First-principles data

## Y6CoAs2 [Imm2]
r²SCAN results
hull distance: 87 meV atom⁻¹
cohesive energy of the solid: 4.66 eV atom⁻¹
Fermi-level density of states: 0.45 per eV per atom
bare linear specific-heat coefficient γb: 9.45 mJ/(mol K²)
density ρ: 5.53 g/cm^3

## As10Te3 [R-3m]
r²SCAN+rVV10 results
hull distance: 42 meV atom⁻¹
cohesive energy of the solid: 2.89 eV atom⁻¹
Fermi-level density of states: 0.09 per eV per atom
bare linear specific-heat coefficient γb: 2.7 mJ/(mol K²)
density ρ: 6.00 g/cm^3
heat of formation with spin-orbit effects included: 0.040 eV atom⁻¹

## ErNiC2 [Amm2]
r²SCAN results
hull distance: 0.0 meV atom⁻¹
Fermi-level density of states: 0.24 per eV per atom
bare linear specific-heat coefficient γb: 2.32 mJ/(mol K²)
density ρ: 8.86 g/cm^3

## Fe2Rh3Pt3 [Pmmm]
r²SCAN results
hull distance: 0.0 meV atom⁻¹
cohesive energy of the solid: 5.58 eV atom⁻¹
Fermi-level density of states: 0.57 per eV per atom
bare linear specific-heat coefficient γb: 10.72 mJ/(mol K²)
density ρ: 14.84 g/cm^3
heat of formation with spin-orbit effects included: -0.237 eV atom⁻¹

## LaNiPd [Immm]
r²SCAN results
hull distance: 90 meV atom⁻¹
cohesive energy of the solid: 4.75 eV atom⁻¹
Fermi-level density of states: 0.68 per eV per atom
bare linear specific-heat coefficient γb: 4.77 mJ/(mol K²)
density ρ: 8.03 g/cm^3

## Ba5Te4I [Immm]
r²SCAN+rVV10 results
hull distance: 7 meV atom⁻¹
cohesive energy of the solid: 4.29 eV atom⁻¹
Fermi-level density of states: 0.29 per eV per atom
bare linear specific-heat coefficient γb: 6.8 mJ/(mol K²)
density ρ: 5.14 g/cm^3
heat of formation with spin-orbit effects included: -2.020 eV atom⁻¹

## Ca2Au3In6 [P-62m]
r²SCAN results
hull distance: 55 meV atom⁻¹
cohesive energy of the solid: 3.11 eV atom⁻¹
Fermi-level density of states: 0.31 per eV per atom
bare linear specific-heat coefficient γb: 8.1 mJ/(mol K²)
density ρ: 8.21 g/cm^3
heat of formation with spin-orbit effects included: -0.506 eV atom⁻¹

## YbMgAu [Pnma]
r²SCAN results
hull distance: 0.0 meV atom⁻¹
cohesive energy of the solid: 3.12 eV atom⁻¹
Fermi-level density of states: 0.74 per eV per atom
bare linear specific-heat coefficient γb: 5.25 mJ/(mol K²)
density ρ: 9.60 g/cm^3
heat of formation with spin-orbit effects included: -0.762 eV atom⁻¹

## La4Sb2AsTe [P2/m]
r²SCAN+rVV10 results
hull distance: 24 meV atom⁻¹
cohesive energy of the solid: 5.21 eV atom⁻¹
Fermi-level density of states: 0.28 per eV per atom
bare linear specific-heat coefficient γb: 5.28 mJ/(mol K²)
density ρ: 6.28 g/cm^3
heat of formation with spin-orbit effects included: -1.702 eV atom⁻¹

## AuSnS2 [R-3m]
r²SCAN+rVV10 results
hull distance: 174 meV atom⁻¹
cohesive energy of the solid: 3.58 eV atom⁻¹
Fermi-level density of states: 0.43 per eV per atom
bare linear specific-heat coefficient γb: 4.04 mJ/(mol K²)
density ρ: 6.21 g/cm^3
heat of formation with spin-orbit effects included: -0.203 eV atom⁻¹

## AlSn4 [P2/c]
r²SCAN results
hull distance: 199 meV atom⁻¹
cohesive energy of the solid: 3.13 eV atom⁻¹
Fermi-level density of states: 0.46 per eV per atom
bare linear specific-heat coefficient γb: 5.45 mJ/(mol K²)
density ρ: 6.37 g/cm^3
heat of formation with spin-orbit effects included: 0.202 eV atom⁻¹

## ScCoSi2 [Pnma]
r²SCAN results
hull distance: 49 meV atom⁻¹
cohesive energy of the solid: 5.20 eV atom⁻¹
Fermi-level density of states: 0.20 per eV per atom
bare linear specific-heat coefficient γb: 1.92 mJ/(mol K²)
density ρ: 4.81 g/cm^3